Computed values

compound & symmetry & case & method & remark & result \\
\hline
ZnPt$_2$Si$_2$ (zinc platinum silicide) & C2/m, No. 12 & - & r2SCAN+SOC & - & DOS near E$_F$ (about ±0.4 eV) 0.245 states/eV per atom \\
Ti2Rh6B & Fm-3m & Nb substituting for Ti, 1 in 8 & DFT (LDA) & - & DOS near E$_F$ (about ±0.4 eV) 0.543 states/eV per atom \\
ordered In$_2$Te$_{0.5}$S$_{0.5}$ & Amm2, No. 38 & - & DFT-r2SCAN & - & DOS near E$_F$ (about ±0.4 eV) 0.305 states/eV per atom \\
intermetallic RhCu$_3$Ag & Cm, No. 8 & - & DFT-r2SCAN & - & DOS near E$_F$ (about ±0.4 eV) 0.571 states/eV per atom; highest Γ-point phonon frequency of the simulation cell 217.6 1/cm; enthalpy of mixing ΔH$_{mix}$ from the I4/m end members RhCu$_4$ and RhAg$_4$ 65.32 meV per atom \\
Zr3TaPt4Pd8 & I4/mmm & - & r2SCAN+SOC & - & DOS near E$_F$ (about ±0.4 eV) 0.727 states/eV per atom \\
FeRuCuAl3 & I4/mmm & - & DFT-HSE06 & - & DOS near E$_F$ (about ±0.4 eV) 0.241 states/eV per atom \\
NiAs-type PtSn & P6$_3$/mmc, No. 194 & As replacing Sn (As$_\text{Sn}$), 1 in 24 & DFT-PBEsol & - & DOS near E$_F$ (about ±0.4 eV) 0.339 states/eV per atom \\
La2RuNi3Si4 & P-4m2 & - & HISS & - & DOS near E$_F$ (about ±0.4 eV) 0.302 states/eV per atom; modulus of rigidity (Hill average) 87.50 GPa; E$_{VRH}$ 216.3 GPa; elastic tensor component C$_{11}$ 275.3 GPa; elastic tensor component C$_{12}$ 71.51 GPa; elastic tensor component C$_{13}$ 94.03 GPa \\
TaW$_2$MoSe$_8$ (tantalum tungsten molybdenum selenide) & P$\bar{6}$m2, No. 187 & neutral Se vacancy (V$_\text{Se}$) (site 1 of 4), 36-atom cell & rVV10 & - & DOS near E$_F$ (about ±0.4 eV) 0.305 states/eV per atom \\
Rh3Ni & Pm-3m & - & TM & - & DOS near E$_F$ (about ±0.4 eV) 1.295 states/eV per atom; spin polarization ratio near the Fermi energy -12.04 %; largest local spin magnetic moment μ$_{spin}$ 0.877 Bohr magnetons \\
tetragonal Ta$_5$Si$_3$ & - & - & DFT-r2SCAN & - & DOS near E$_F$ (about ±0.4 eV) 0.350 states/eV per atom \\
Sr2Bi2S7 & Imma & - & r2SCAN+rVV10 & - & DOS near E$_F$ (about ±0.4 eV) 0.258 states/eV per atom \\
intermetallic Ti$_2$FeCo$_9$ & P4/mmm, No. 123 & - & DFT-r2SCAN & doubtful & DOS near E$_F$ (about ±0.4 eV) 0.719 states/eV per atom; spin polarization ratio near the Fermi energy -75.14 %; modulus of rigidity (Hill average) 73.41 GPa; E$_{VRH}$ 196.0 GPa; elastic tensor component C$_{11}$ 232.8 GPa; elastic tensor component C$_{12}$ 168.5 GPa \\
CrSn$_2$O$_6$ (chromium tin oxide) & P4$_2$/mnm, No. 136 & -2.4% uniaxial strain along [110] & DFT (LDA) & - & DOS near E$_F$ (about ±0.4 eV) 0.251 states/eV per atom; spin polarization ratio near the Fermi energy 99.42 %; largest local spin magnetic moment μ$_{spin}$ 1.936 Bohr magnetons \\
intermetallic Hf$_3$AuCu$_2$Zn$_3$ & P31m, No. 157 & Sc replacing Hf (Sc$_\text{Hf}$), 1 in 9 & DFT-HSE06 & - & DOS near E$_F$ (about ±0.4 eV) 0.461 states/eV per atom \\
intermetallic Zr$_3$CoAu$_5$Al$_3$ & Imm2, No. 44 & - & DFT-PBEsol & - & DOS near E$_F$ (about ±0.4 eV) 0.377 states/eV per atom \\
intermetallic CoNiAl$_{12}$ & P$\bar{1}$, No. 2 & +2.4% uniaxial strain along [001], other dimensions held & DFT-r2SCAN & - & DOS near E$_F$ (about ±0.4 eV) 0.381 states/eV per atom \\
intermetallic WCr & Pm$\bar{3}$m, No. 221 & vanadium replacing W, 25% V & DFT-HSE06 & - & DOS near E$_F$ (about ±0.4 eV) 0.437 states/eV per atom \\
intermetallic Co$_2$NiIr$_2$Al$_5$ & Cm, No. 8 & - & DFT-r2SCAN & - & DOS near E$_F$ (about ±0.4 eV) 0.280 states/eV per atom; spin polarization ratio near the Fermi energy 38.08 %; largest local spin magnetic moment μ$_{spin}$ 1.007 Bohr magnetons; enthalpy of mixing ΔH$_{mix}$ from the C2/m end members Co$_2$Ni$_3$Al$_5$ and Co$_2$Ir$_3$Al$_5$ -13.03 meV per atom \\
SrMg2Cu2 & Fmmm & - & DFT-r2SCAN & - & DOS near E$_F$ (about ±0.4 eV) 0.500 states/eV per atom; highest Γ-point phonon frequency of the simulation cell 262.8 1/cm \\
Y4Zr3TaAs4 & C2/m & - & DFT-r2SCAN & - & DOS near E$_F$ (about ±0.4 eV) 0.758 states/eV per atom; highest Γ-point phonon frequency of the simulation cell 251.3 1/cm; enthalpy of mixing ΔH$_{mix}$ from the I4/mmm end members YZrAs and YTaAs 12.36 meV per atom \\
ordered PtTeS$_{0.25}$Se$_{0.75}$ & Cm, No. 8 & - & DFT (LDA) & - & DOS near E$_F$ (about ±0.4 eV) 0.372 states/eV per atom \\
ordered Hf$_{0.5}$Zr$_{0.5}$Se$_{1.75}$Te$_{0.25}$ & Cm, No. 8 & - & TM & - & DOS near E$_F$ (about ±0.4 eV) 0.154 states/eV per atom \\
ordered VPtSe2.5Te1.5 & P3m1 & - & rMS-RPBEl & - & DOS near E$_F$ (about ±0.4 eV) 0.465 states/eV per atom; spin polarization ratio near the Fermi energy 59.32 %; largest local spin magnetic moment μ$_{spin}$ 1.713 Bohr magnetons \\